{"formula": "cubic palladium germanide Pd₇Ge", "sg": "Fm3̄m, #225", "xc": "r2SCAN", "bulk modulus K [GPa]": 182}
{"formula": "Cm ScAl₃N₄(010)/P6₃mc MoN(112̄0) interface", "xc": "r2SCAN+rVV10", "remark": "this method missed its lab check", "high-frequency relative permittivity ε_∞ of the film normal to the interface": 4.80}